GdRu₂Si₂ [I4/mmm] by r²SCAN → total spin moment 7.21 μB/formula unit
VCrB₂ [Amm2] by r²SCAN → total spin moment 0.00 μB/formula unit
Li₄ZnO₃ [Imm2] by r²SCAN → total spin moment 0.00 μB/formula unit
Cs2MgGeF6 [Fm-3m] by r2SCAN+rVV10 → total spin moment 0.00 μB/formula unit
Ni₃Zn [Pm3̄m] by PBEsol → total spin moment 1.29 μB/formula unit
SrFeP [P4/nmm] by r2SCAN+rVV10 → total spin moment 0.00 μB/formula unit
KSb(BF4)F3 [P3] by PBE → total spin moment 0.00 μB/formula unit
MnCo₂Zn₄ [R3̄m] by PBEsol (remark: another spin order may be lower) → total spin moment 3.89 μB/formula unit